First-principles data

MgPb3Cl8 (space group R-3m, #166) by r²SCAN+rVV10 shifted to the HSE06 gap => ordinary refractive index at 589 nm 2.06, refractive index for 589 nm light polarised parallel to the c-axis 1.94
CrAsO4 (space group I41md) by r²SCAN+U shifted to the HSE06 gap => ordinary refractive index at 589 nm 2.14, refractive index for 589 nm light polarised parallel to the c-axis 2.32
MgFeGe2O6 (space group C2/c) by r²SCAN+U shifted to the HSE06 gap => refractive index at 589 nm at 37° to the c axis 1.88, real part of the refractive index for E ∥ b at 589 nm 1.90, index of refraction at 47° to the a-axis for a wavelength of 589 nm 1.92
PaRb3O4 (space group P2/c, #13) by r²SCAN shifted to the HSE06 gap => index of refraction at 12° to the a-axis for a wavelength of 589 nm 1.78, real part of the refractive index for E ∥ b at 589 nm 1.83, refractive index at 589 nm at 31° to the c axis 1.84
Bi4PaLaCa2 (space group P2/m, #10) by r²SCAN+rVV10 shifted to the HSE06 gap => refractive index at 589 nm for light polarized nearly perpendicular to the ab plane 3.25, real part of the refractive index for E ∥ b at 589 nm 3.51, index of refraction at 4° to the a-axis for a wavelength of 589 nm 3.29
YbCs2Br4 (space group I4/mmm, #139) by r²SCAN+rVV10 shifted to the HSE06 gap => ordinary refractive index at 589 nm 1.72, refractive index for 589 nm light polarised parallel to the c-axis 1.70
C10H17NO (space group P-1, #2) by r²SCAN+rVV10 shifted to the HSE06 gap => refractive index at 589 nm at 32° to the c axis 1.58, index of refraction at 20° to the b-axis for a wavelength of 589 nm 1.65, index of refraction at 30° to the a-axis for a wavelength of 589 nm 1.98
Ru3Ba4PoO12 (space group C2/m, #12) by r²SCAN shifted to the HSE06 gap => refractive index at 589 nm at 54° to the c axis 2.19, real part of the refractive index for E ∥ b at 589 nm 2.17, index of refraction at 36° to the a-axis for a wavelength of 589 nm 2.35
Cu2SiSeS2 (space group Imm2, #44) by r²SCAN shifted to the HSE06 gap => refractive index n along [100] at λ = 589 nm 2.99, real part of the refractive index for E ∥ b at 589 nm 2.97, refractive index for 589 nm light polarised parallel to the c-axis 3.24
stannous sulfide (space group P2_12_12_1, #19) by r²SCAN+rVV10 shifted to the HSE06 gap => refractive index n along [100] at λ = 589 nm 3.92, real part of the refractive index for E ∥ b at 589 nm 4.31, refractive index for 589 nm light polarised parallel to the c-axis 4.52; vs experimental value: SnS (orthorhombic): refractive index = 3.6 (single crystal, infrared, extrapolated to zero wavelength, excluding lattice and free-carrier parts, infrared reflection)
C9H18B10 (space group P-1) by r²SCAN+rVV10 shifted to the HSE06 gap => index of refraction at 41° to the b-axis for a wavelength of 589 nm 1.72, index of refraction at 21° to the a-axis for a wavelength of 589 nm 1.86, refractive index at 589 nm at 36° to the c axis 1.88
TiTlCsSe3 (space group C2/m, #12) by r²SCAN+rVV10 shifted to the HSE06 gap => real part of the refractive index for E ∥ b at 589 nm 2.52, index of refraction at 20° to the a-axis for a wavelength of 589 nm 2.55, refractive index at 589 nm at 55° to the c axis 2.85
calcium triphosphide (space group C2/m, #12) by r²SCAN shifted to the HSE06 gap => index of refraction at 50° to the a-axis for a wavelength of 589 nm 3.58, real part of the refractive index for E ∥ b at 589 nm 3.81, refractive index at 589 nm at 28° to the c axis 4.21
OsYLi4O6 (space group C2, #5) by r²SCAN shifted to the HSE06 gap => refractive index along c* at a wavelength of 589 nm 2.05, refractive index n along [100] at λ = 589 nm 2.09, real part of the refractive index for E ∥ b at 589 nm 2.12
zinc orthosilicate phase III by r²SCAN shifted to the HSE06 gap => refractive index n along [100] at λ = 589 nm 1.69, real part of the refractive index for E ∥ b at 589 nm 1.71, refractive index for 589 nm light polarised parallel to the c-axis 1.70; vs experimental value: Zn2SiO4 (willemite, R-3): refractive index = 1.691 (single crystal, at 589 nm, in the basal plane), refractive index = 1.723 (at 589 nm, along c)
GaLaOS2 (space group Pca2_1, #29) by r²SCAN shifted to the HSE06 gap => refractive index n along [100] at λ = 589 nm 2.33, real part of the refractive index for E ∥ b at 589 nm 2.47, refractive index for 589 nm light polarised parallel to the c-axis 2.37
Np3Ba4S10 (space group I4/mmm, #139) by r²SCAN+rVV10 shifted to the HSE06 gap => ordinary refractive index at 589 nm 2.63, refractive index for 589 nm light polarised parallel to the c-axis 2.65
Sn3S2Cl2 (space group C2/m, #12) by r²SCAN+rVV10 shifted to the HSE06 gap => index of refraction at 24° to the a-axis for a wavelength of 589 nm 3.07, real part of the refractive index for E ∥ b at 589 nm 3.27, refractive index at 589 nm at 38° to the c axis 4.12
C16H16ClN3O4 (space group P-1) by r²SCAN+rVV10 shifted to the HSE06 gap => index of refraction at 51° to the a-axis for a wavelength of 589 nm 1.67, index of refraction at 50° to the a-axis for a wavelength of 589 nm 1.72, index of refraction at 26° to the b-axis for a wavelength of 589 nm 1.84
C8H6BrIN2O3 (space group P-1, #2) by r²SCAN+rVV10 shifted to the HSE06 gap => index of refraction at 47° to the a-axis for a wavelength of 589 nm 1.63, refractive index at 589 nm at 19° to the c axis 2.08, index of refraction at 34° to the b-axis for a wavelength of 589 nm 2.27
hafnium iodide (space group C2/c, #15) by r²SCAN+rVV10 shifted to the HSE06 gap => refractive index at 589 nm for light polarized nearly perpendicular to the ab plane 2.42, real part of the refractive index for E ∥ b at 589 nm 2.50, index of refraction at 9° to the a-axis for a wavelength of 589 nm 2.51
HfCd2PbO6 (space group R3, #146) by r²SCAN shifted to the HSE06 gap => ordinary refractive index at 589 nm 2.26, refractive index for 589 nm light polarised parallel to the c-axis 2.20
scandium sesquitelluride (space group R-3c, #167) by r²SCAN+rVV10 shifted to the HSE06 gap => ordinary refractive index at 589 nm 4.17, refractive index for 589 nm light polarised parallel to the c-axis 3.75
TlMgUBr6 (space group P-31c) by r²SCAN+U shifted to the HSE06 gap => ordinary refractive index at 589 nm 1.94, refractive index for 589 nm light polarised parallel to the c-axis 1.92